Calculated properties

r2SCAN meta-GGA run on trigonal Li1 O6 Sb1 Te1 in #163 finished: cell volume V (18 atoms) = 219.1 Å³, volume per atom = 12.17 Å³